Calculated properties

monoclinic Bi<sub>3</sub>SbS<sub>2</sub>TeSe<sub>3</sub> (Cm, No. 8) | r²SCAN+D3(BJ) | conventional cell volume (Z = 2) 570.6 Å³ | volume per atom 28.53 Å³
TeS (C2) | HSE06+D3(BJ) | unit cell volume 323.5 Å³ | number of formula units Z 6